DFT results

| Compound | Space group | Functional | Result |
|---|---|---|---|
| silver indium tungstate | C2/c | DFT (r2SCAN) | centroid of the Ag-projected phonon DOS 99 cm⁻¹; centroid of the In-projected phonon DOS 165 cm⁻¹; centroid of the W-projected phonon DOS 193 cm⁻¹; centroid of the O-projected phonon DOS 464 cm⁻¹ |
| CuMnCrS4 | Imma | DFT (r2SCAN) | average phonon wavenumber 240 cm⁻¹; Debye characteristic temperature from the first moment of the phonon spectrum 461 K; max. phononic bandgap width 0 cm⁻¹; zero-point energy (ZPE) 44.7 meV atom⁻¹; c_V(298 K) 0.517 J g⁻¹ K⁻¹ |